r2SCAN gives Sc4MgIr2Zn [R-3m] a C11 of 177 GPa, a C12 of 90.8 GPa, a C13 of 85.6 GPa, a C33 of 176 GPa, a C44 of 36.5 GPa and a C14 of -8.0 GPa.
r²SCAN+rVV10 predicts that V2SiSe5 [P-1] (remark: the magnetic order is undecided) has a maximum magnetic moment on an individual atom of 2.07 μB, a saturation magnetisation μ_0M_s of 0.25 T, an absolute spin polarisation at the Fermi level of 100 % and an energy of the lowest non-ferromagnetic order relative to the ferromagnetic state of 0.0 meV per magnetic atom.
r2SCAN predicts that Au2InSb [#166] has a ρ × λ (worst axis) of 8.50 ×10⁻¹⁶ Ω m².
r2SCAN predicts that IrAl5 [#140] has a bulk elastic modulus of 119 GPa.
r2SCAN gives Sr3ScIn12 [#123] a zz component of the Sc electric-field-gradient tensor in its principal axis system of -1.69 ×10²¹ V/m², an asymmetry parameter of the electric field gradient at Sc of 0.00, an absolute value of the nuclear quadrupole coupling constant of scandium of 8.98 MHz and a highest Sc NQR frequency of 1.92 MHz.
r²SCAN+rVV10 gives Ba (110) on top of C-terminated Ti3AlC (111) (antiperovskite type) a work of separation (WoS) of 2.02 J/m2, a work of adhesion (limited to the metal's work of cohesion) of 0.80 J/m2, an equilibrium contact angle of 0 ° and an equilibrium interfacial distance d_0 of 1.85 angstrom.
r2SCAN gives the (110) surface of ZrW2 [Fd-3m] (ending in half a plane of W over ZrW) an E_surf of 3.20 J/m2.
r2SCAN gives a small electron polaron in YCuSe2 [#12] (remark: no self-trapped carrier was found) a polaron self-trapping energy of 0.00 eV.
r2SCAN gives LaPd2SbAs [#129] a 5s-projected electron count per Sb site in the occupied bands of 1.5, a barycentre of the filled part of the Sb 5s band referenced to the Fermi energy of -10.10 eV, a 5p-projected electron count per Sb site in the occupied bands of 3.5, a barycentre of the filled part of the Sb 5p band referenced to the Fermi energy of -3.47 eV, a 4s-projected electron count per As site in the occupied bands of 1.6 and a barycentre of the filled part of the As 4s band referenced to the Fermi energy of -11.39 eV.
PBEsol gives Hf2GaC [#160] (remark: without LO-TO splitting) a highest-frequency Γ mode without LO–TO splitting of 616 cm⁻¹.
r²SCAN+U gives Ba2CuSi2O7 [#113] a formation energy from the elements of -2.89 eV atom⁻¹.
r2SCAN gives Ba3EuTa2O9 [#164] (remark: has imaginary modes) a softest phonon mode frequency (negative if unstable) of -87 cm⁻¹.
Stillinger-Weber (force field) predicts that Zn2Hg2SSe3 [R3m] has a lowest zone-center optical phonon frequency (negative if imaginary) of 37.36 cm⁻¹.
r²SCAN+rVV10 predicts that Cs3Re2OCl10 [#139] has a 3p-projected electron count per Cl site in the occupied bands of 5.5 and a DOS-weighted average of E − E_VBM over occupied Cl 3p states of -3.00 eV.
r2SCAN predicts that Ba2LaSbO6 [R-3] has an energy above the convex hull of 0.0 meV per atom, a crystal binding energy relative to isolated atoms of 5.62 eV atom⁻¹, a mass per unit volume of 6.49 g/cm3 and a formation energy with SOC of -2.859 eV atom⁻¹.
r²SCAN+rVV10 predicts that Ba12GaSi3S20 [#6] has an energy above the convex hull of 15 meV per atom, a crystal binding energy relative to isolated atoms of 4.95 eV atom⁻¹ and a mass per unit volume of 4.18 g/cm3.
r2SCAN predicts that Zr4CN [#74] has a Zr 4d partial density of states at the Fermi level per eV per Zr atom of 0.54, a C 2p partial density of states at the Fermi level per eV per C atom of 0.061 and a N 2p partial density of states at the Fermi level per eV per N atom of 0.057.
r²SCAN+U gives murdochite-type Mg6MnO8 an electron band mass of 2.20 m_e.
r2SCAN gives Y6Mg2C [#12] an average Bader volume per Y atom of 23.6 Å3, an average Bader volume per Mg atom of 40.2 Å3 and an average Bader volume per C atom of 20.8 Å3.
r2SCAN gives cubic double perovskite barium yttrium ruthenium oxide a formation energy from the elements of -2.75 eV atom⁻¹.
PBEsol predicts that TiW [#139] has a density of states N(E) averaged over approximately E_F ± 0.2 eV of 1.393 states/eV per atom.
PBEsol gives Ni13Co2 [#12] a magnetic moment per atom of 0.77 μ_B/atom.
PBEsol predicts that Sn2GePb5 [#35] (under biaxial strain of +3% in the (001) plane, other dimensions fixed) has a lowest zone-center optical phonon frequency (negative if imaginary) of 11.95 cm⁻¹.
r²SCAN+rVV10 with HSE06 band edges predicts that a cadmium self-interstitial in CdZnTe2 [#160] (in the growth limit that most favours this defect) (remark: further charges may be stable) has a formation energy at the VBM for charge state +2 of -0.11 eV, a formation energy at the VBM for charge state +1 of 1.19 eV and a formation energy at the VBM for charge state 0 of 2.51 eV.
r²SCAN+rVV10 gives NaScCl4 [#60] a C11 of 28.8 GPa, a C12 of 15.2 GPa, a C13 of 16.7 GPa, a C22 of 40.6 GPa, a C23 of 18.9 GPa and a C33 of 51.9 GPa.
r2SCAN gives SiBAlOxNy glass (Si:B:Al = 60:23:17, O:N = 65:35) (remark: a learned potential made the glass) a total dielectric constant (electronic + ionic) of 5.672.
r2SCAN predicts that Pt2GaSb [#187] has a bulk elastic modulus of 152 GPa.
r2SCAN predicts that UPSe [P4/nmm] has a perceptual lightness L* of 63, a colour parameter a* of 9, a yellowness (b*) of 1 and a CIELAB chroma C* of 9.
r2SCAN predicts that Zr2Cu3Al [#194] has an average Bader volume per Zr atom of 16.0 Å3, an average Bader volume per Cu atom of 16.7 Å3 and an average Bader volume per Al atom of 12.0 Å3.
r2SCAN predicts that PrCr2Si2C [#123] has a perceptual lightness L* of 75, a colour parameter a* of -2, a yellowness (b*) of 0.00 and a CIELAB chroma C* of 2.
r2SCAN predicts that Sc2AsS [#166] (wavelength: 633, thickness: 10) has a minimum plasma frequency over polarization directions of 4.85 eV, a principal plasma energy ratio ħω_p,mid/ħω_p,max of 0.95, a reflectance at 633 nm of 25 %, a −ε_1/ε_2 at 633 nm of 0.00, a lightness in CIE L*a*b* colour space of 60 and a CIELAB a* of -3.
r²SCAN+U gives Cu2FeAlO4 [#164] (300 K) a size of cubic forces relative to harmonic forces in per cent for classical thermal motion of 15, a percentage share of four-phonon interactions in the scattering of heat-conducting phonons of 12 and a percent of lattice heat conduction due to interband phonon tunneling of 1.